DFT results

With PET-OMat-S (machine-learned potential), we obtain for Ag2Cu3Zn (P4/mmm) a unit cell volume (6 atoms) of 85.15 Å³.
With r²SCAN+rVV10, we obtain for rhombohedral Sr₃TaO₄(PO₄) (R3m, no. 160) a unit cell volume (hexagonal axes, Z = 3) of 551.1 Å³.